Calculated properties

Y2Hf2O5Se2 (space group No. 139), O vacancy, site 8g at 0 0.5 0.1
functional: HSE
remark: further charges may be stable
transition level ε(2+/+) measured from the VBM: 0.90 eV
transition level ε(2+/+) measured down from the CBM: 2.20 eV
transition level ε(+/0) measured from the VBM: 1.40 eV
donor ionization energy (+/0): 1.70 eV

C (space group Fd-3m), Cu on C's site
functional: r2SCAN with HSE06 band edges
transition level ε(−/2−) measured from the VBM: 4.15 eV
transition level ε(−/2−) measured down from the CBM: 1.15 eV

InAl3As4 (space group No. 215), As vacancy
functional: HSE
remark: further charges may be stable
transition level ε(2−/3−) measured from the VBM: 1.92 eV
transition level ε(2−/3−) measured down from the CBM: 0.26 eV

Ba3P6O6N8 (space group No. 147), H at an interstitial site
functional: HSE
transition level ε(+/−) measured from the VBM: 2.80 eV
transition level ε(+/−) measured down from the CBM: 3.22 eV

CsNiCl3-type CsCdBr3, Br vacancy
functional: HSE
transition level ε(+/−) measured from the VBM: 3.02 eV
transition level ε(+/−) measured down from the CBM: 1.10 eV

MgSO4·H2O (space group C2/c), Sm on Mg's site
functional: r2SCAN with HSE06 band edges
remark: 4f levels left out
transition level ε(+/−) measured from the VBM: 4.71 eV
transition level ε(+/−) measured down from the CBM: 2.96 eV
transition level ε(−/3−) measured from the VBM: 5.34 eV

Zn4TeSe3 (space group No. 215), H at an interstitial site
functional: r2SCAN+rVV10 with HSE06 band edges
transition level ε(+/−) measured from the VBM: 1.21 eV
transition level ε(+/−) measured down from the CBM: 0.92 eV

CsAsSe2 (space group Pbca), interstitial H
functional: DD-RSH-CAM
transition level ε(+/−) measured from the VBM: 1.33 eV
transition level ε(+/−) measured down from the CBM: 1.18 eV